Calculated properties

Calculations on MgSc2HfO6 [R-3] with DFT (PBEsol) yield a unit cell volume (hexagonal axes, 30 atoms) of 360.7 Å³. With BEEF-vdW, we obtain for TaMnNi5Rh [Pmmm] a unit cell volume of 100.2 Å³, a number of formula units Z of 1 and a volume per atom of 12.53 Å³. Calculations on Sr2Pt2In3 [C2/m] with r2SCAN meta-GGA yield a unit cell volume of 347.8 Å³ and a number of atoms in the cell of 14. Calculations on MgZn2S3 [I-4m2] with SevenNet-l3i5 (machine-learned potential) yield a unit cell volume (12 atoms) of 253.9 Å³. Calculations on KInSnS4 [P2/m] with r2SCAN+rVV10 yield a unit cell volume (7 atoms) of 182.4 Å³ and a volume per atom of 26.06 Å³. Calculations on Ti2Ir6B [Fm-3m] with r2SCAN meta-GGA yield a unit cell volume of 492.5 Å³ and a number of formula units Z of 4. With DFT-LDA, we obtain for α-Fe a unit cell volume of 20.96 Å³, a number of atoms in the cell of 2 and a volume per atom of 10.48 Å³. With r2SCAN meta-GGA, we obtain for ScRh3B2 [P6/mmm] a unit cell volume (Z = 1) of 75.32 Å³. With r2SCAN meta-GGA, we obtain for ScPd3Sn [Cmcm] a unit cell volume (20 atoms) of 338.2 Å³. With r2SCAN meta-GGA, we obtain for Sr2FeCrAsO3 [P4/nmm] a unit cell volume of 244.2 Å³ and a number of atoms in the cell of 16. Calculations on NdCuIn3 [I4mm] with DFT (PBEsol) yield a unit cell volume of 229.9 Å³ and a number of atoms in the cell of 10. Calculations on Li2ReCl6 [C2/m] with r2SCAN+rVV10 yield a unit cell volume (Z = 4) of 781.9 Å³ and a volume per atom of 21.72 Å³. With DFT (PBEsol), we obtain for Cs3Sn2PbBr9 [P-3m1] a unit cell volume of 583.7 Å³ and a number of formula units Z of 1. With DFT (PBEsol), we obtain for Cd4TeSeS2 [Cm] a unit cell volume of 445.2 Å³ and a number of atoms in the cell of 16. Calculations on BaPt2Sb2 [C2/m] with r2SCAN meta-GGA yield a unit cell volume of 487.4 Å³, a number of atoms in the cell of 20 and a volume per atom of 24.37 Å³. With GFN1-xTB (tight binding), we obtain for AlB7N8 [Imm2] (remark: doubtful: it relaxed to a cell whose proportions differ from the given one's by over 8%) a unit cell volume of 345.7 Å³ and a number of formula units Z of 2.